Nb5MoMn4 intermetallic (P4/mmm)
functional: r²SCAN
Drude plasma frequency: 4.91 eV
rms Fermi velocity ⟨v_F²⟩^(1/2): 5.76 ×10⁵ m/s
ρ0 × λ: 12.8 ×10⁻¹⁶ Ω m²
ħω_p,min: 4.18 eV
largest intraband plasma frequency: 5.24 eV
ρ × λ (best axis): 11.3 ×10⁻¹⁶ Ω m²

Ti3Ag2 (I4/mmm)
functional: r²SCAN
Drude plasma frequency: 2.30 eV
rms Fermi velocity ⟨v_F²⟩^(1/2): 2.17 ×10⁵ m/s
ρ0 × λ: 22.6 ×10⁻¹⁶ Ω m²
ħω_p,min: 1.90 eV
largest intraband plasma frequency: 2.47 eV
ρ × λ (best axis): 20.0 ×10⁻¹⁶ Ω m²

HfZrCoSi2 (hafnium zirconium cobalt silicide) (C2/m)
functional: r²SCAN
Drude plasma frequency: 1.49 eV
rms Fermi velocity ⟨v_F²⟩^(1/2): 2.06 ×10⁵ m/s
ρ0 × λ: 50.4 ×10⁻¹⁶ Ω m²
ħω_p,min: 1.29 eV
largest intraband plasma frequency: 1.78 eV
ρ × λ (best axis): 39.1 ×10⁻¹⁶ Ω m²

NiSc2N2 (nickel scandium nitride) (I4/mmm)
functional: r²SCAN
Drude plasma frequency: 2.45 eV
rms Fermi velocity ⟨v_F²⟩^(1/2): 4.26 ×10⁵ m/s
ρ0 × λ: 36.8 ×10⁻¹⁶ Ω m²
ħω_p,min: 1.59 eV
largest intraband plasma frequency: 2.78 eV
ρ × λ (best axis): 29.3 ×10⁻¹⁶ Ω m²

Sc6Mg2ON (Fm-3m)
functional: r²SCAN
Drude plasma frequency: 2.16 eV
rms Fermi velocity ⟨v_F²⟩^(1/2): 2.90 ×10⁵ m/s
ρ0 × λ: 31.1 ×10⁻¹⁶ Ω m²

BaAg4Si2 (barium silver silicide) (Cmmm)
functional: r²SCAN
Drude plasma frequency: 5.20 eV
rms Fermi velocity ⟨v_F²⟩^(1/2): 7.13 ×10⁵ m/s
ρ0 × λ: 14.3 ×10⁻¹⁶ Ω m²
ħω_p,min: 4.60 eV
largest intraband plasma frequency: 6.03 eV
ρ × λ (best axis): 11.3 ×10⁻¹⁶ Ω m²

V3C2P (P6_3/mmc)
functional: r²SCAN
Drude plasma frequency: 4.47 eV
rms Fermi velocity ⟨v_F²⟩^(1/2): 3.40 ×10⁵ m/s
ρ0 × λ: 9.07 ×10⁻¹⁶ Ω m²
ħω_p,min: 4.33 eV
largest intraband plasma frequency: 4.75 eV
ρ × λ (best axis): 8.55 ×10⁻¹⁶ Ω m²

Ba10Ag4Au intermetallic (R-3m)
functional: r²SCAN
Drude plasma frequency: 3.19 eV
rms Fermi velocity ⟨v_F²⟩^(1/2): 3.89 ×10⁵ m/s
ρ0 × λ: 19.7 ×10⁻¹⁶ Ω m²
ħω_p,min: 2.97 eV
largest intraband plasma frequency: 3.30 eV
ρ × λ (best axis): 18.5 ×10⁻¹⁶ Ω m²